Computed values

Q: What does r2SCAN meta-GGA give for AlGaO4Ra (P321, trigonal)?
A: The first-neighbor distance r(Al–O) is 1.75 Å, the first-neighbor distance r(Ga–O) is 1.83 Å and the first-neighbor distance r(Ra–O) is 2.92 Å.

Task: estimate the r2SCAN+rVV10 result for SiTe (R-3m, rhombohedral).
Answer: first-neighbor distance r(Si–Te) 2.67 Å

Q: What does r2SCAN+rVV10 give for BaCl6LiY (P-31c, trigonal)?
A: The first-neighbor distance r(Li–Cl) is 2.57 Å, the first-neighbor distance r(Y–Cl) is 2.63 Å and the first-neighbor distance r(Ba–Cl) is 3.07 Å.

Task: estimate the r2SCAN meta-GGA result for Al7Au2Mg3 (R-3m, rhombohedral).
Answer: NN Al–Al separation 2.64 Å, first-neighbor distance r(Au–Al) 2.64 Å, first-neighbor distance r(Mg–Al) 3.11 Å and first-neighbor distance r(Mg–Au) 3.16 Å

Task: estimate the r2SCAN meta-GGA result for Ba2BiPd6Zn (C2/m, monoclinic).
Answer: first-neighbor distance r(Pd–Zn) 2.56 Å, first-neighbor distance r(Pd–Bi) 2.69 Å and first-neighbor distance r(Ba–Pd) 3.29 Å

Task: estimate the r2SCAN meta-GGA result for Pd8GeTe2 (C2/m).
Answer: first-neighbor distance r(Pd–Ge) 2.54 Å and first-neighbor distance r(Pd–Te) 2.64 Å

Q: What does r2SCAN meta-GGA give for Ca2Ge3Ni4Sb (P-4m2, tetragonal)?
A: The first-neighbor distance r(Ni–Ge) is 2.37 Å, the first-neighbor distance r(Ni–Sb) is 2.48 Å and the first-neighbor distance r(Ca–Ni) is 3.13 Å.

Task: estimate the r2SCAN+rVV10 result for C19H18N2 (P-1, triclinic).
Answer: first-neighbor distance r(C–H) 1.08 Å, first-neighbor distance r(C–N) 1.28 Å and NN C–C separation 1.37 Å

Q: What does r2SCAN meta-GGA give for BaGeO6Re (P312, trigonal)?
A: The first-neighbor distance r(Ge–O) is 1.90 Å, the first-neighbor distance r(Re–O) is 1.91 Å and the first-neighbor distance r(Ba–O) is 2.73 Å.

Task: estimate the r2SCAN+rVV10 result for C17H15ClN2O5 (P-1).
Answer: first-neighbor distance r(C–H) 1.08 Å, first-neighbor distance r(C–O) 1.20 Å, first-neighbor distance r(O–N) 1.22 Å, first-neighbor distance r(C–N) 1.28 Å, NN C–C separation 1.38 Å and first-neighbor distance r(C–Cl) 1.74 Å

Task: estimate the r2SCAN meta-GGA result for Y2Ti4Cu3N3 (C2/c).
Answer: first-neighbor distance r(Ti–N) 2.06 Å, first-neighbor distance r(Y–N) 2.41 Å and NN Cu–Cu separation 2.67 Å

Q: What does r2SCAN meta-GGA give for Mg2Nb2O8Sn (C2/c, monoclinic)?
A: The first-neighbor distance r(Nb–O) is 1.82 Å, the first-neighbor distance r(Mg–O) is 2.00 Å and the first-neighbor distance r(Sn–O) is 2.40 Å.